Computed values

crystal & symmetry & system & method & remark & result \\
\hline
1L-Mg(OH)2/1L-ZrSSe & - & - & r2SCAN+rVV10 & unreliable, as it has next to no gap & interface binding energy 13.5 meV/Å²; separation between the two sheets 2.43 Å \\
CdSb2S4 & C2/m & - & r2SCAN+rVV10 shifted to the HSE06 gap & - & calculated excess of the optical onset over the energy gap 0.40 eV; E_onset (direct absorption, α = 10/μm) 2.73 eV; 589 nm absorption coefficient due to k-conserving transitions 0.00 per μm; ideal PCE at 0.5 μm absorber thickness (direct transitions only) 13.8 % \\
CdMnBr4 & R-3m, rhombohedral & - & r2SCAN+U+rVV10 & - & pressure derivative of the band gap 30.2 meV/GPa; calculated volume deformation potential of the band gap a_V -0.59 eV; calculated direct-gap volume deformation potential a_V -0.59 eV; logarithmic volume derivative of the magnetic moment 0.00; bulk modulus B 19.6 GPa \\
TiAl2 & P6422 & - & hybrid DFT (HSE06) & - & DOS within ~0.2 eV of E_F 0.724 states/eV per atom \\
La2Pd4AlSn3 & P-4m2, tetragonal & - & DFT (r2SCAN) & - & theoretical density 8.20 g/cm3 \\
half-Heusler ScNiBi & - & bismuth-site tellurium & r2SCAN with HSE06 band edges & - & E(+/0) - E_VBM 0.24 eV; E_CBM - E(+/0) 0.02 eV \\
ScCrIr2Sb2 & Pmn21, orthorhombic & - & DFT (r2SCAN) & - & magnetization M 0.00 μB per atom \\
C16H16CdO10S & C2, monoclinic & holes & HSE06+SOC & The holes are so heavy that they may hop rather than move in bands, which the calculation assumes & Seebeck coefficient (1e+18 cm⁻³ doping, 300 K) 718 μV/K; Seebeck coefficient (1e+19 cm⁻³ doping, 300 K) 520 μV/K; Seebeck coefficient (1e+20 cm⁻³ doping, 300 K) 320 μV/K; Seebeck coefficient (1e+21 cm⁻³ doping, 300 K) 106 μV/K \\